formula, symmetry, method, total spin moment per formula unit [μB]
ZrIn₂Br₆, R3̄, r2SCAN+rVV10, 0.00